Computed values

crystal	symmetry	theory	result
tetragonal CaTiPt2Ga	I-4m2	LDA	cell volume V 182.8 Å³; number of atoms in the cell 10
BaCuScSeS2	Cmcm	r2SCAN	volume of the conventional unit cell 543.1 Å³; number of atoms in the cell 24; volume per atom 22.63 Å³
Ti5W4Al	P4/mmm	PBEsol	unit cell volume 156.1 Å³; number of formula units Z 1
monoclinic Rb2TcCl2I4	C2/m	PBEsol	unit-cell volume 606.4 Å³; number of atoms in the cell 18; volume per atom 33.69 Å³